Simulation summary

[DFT-r2SCAN] Ba2AgZn3Ge4 [P-4m2]: shear modulus = 36.2 GPa, Young's modulus = 90.6 GPa, Poisson ratio = 0.25, density = 6.56 g/cm³, hydrostatic bulk modulus = 60.9 GPa, universal anisotropy index = 0.29
[DFT-r2SCAN] Hf4Co4Ge7 [I4/mmm]: shear modulus = 104 GPa, Young's modulus = 261 GPa, Poisson ratio = 0.25, density = 10.9 g/cm³, hydrostatic bulk modulus = 174 GPa, universal anisotropy index = 0.14
[DFT-r2SCAN] TbMgNi [Cmcm]: shear modulus = 28 GPa, Young's modulus = 74 GPa
[r2SCAN+U] MgVO3 [Cmcm]: shear modulus = 37 GPa, Young's modulus = 100 GPa